First-principles data

- Rh2IrPd (R-3m): DFT-r2SCAN volume-normalised absorption cross-section of a small spherical particle in water over 400–700 nm 7.6 μm²/μm³, volume-normalised absorption cross-section of a small spherical particle in water over 700–1350 nm 1.5 μm²/μm³